NbAgCu4 [F-43m] was studied in DFT-HSE06, where its conventional cell volume (Z = 4) equals 325.4 Å³.